compound, space group, functional, result
SrLaAgS3, "C2/m, No. 12", r²SCAN+rVV10, energy above hull 49 meV/atom; cohesive energy 4.98 eV/atom; density 4.81 g/cm³
HfZrAl, "P6_3/mmc, No. 194", DFT-PBEsol, lowest optical phonon at the zone centre (negative if imaginary) 74.40 cm⁻¹; resistivity from phonons at 300 K (in the basal plane) 59.44 μΩ cm; resistivity from phonons at 300 K (along c) 35.20 μΩ cm; electron-phonon coupling constant λ 0.677; electrons' mean free path at 300 K 2.526 nm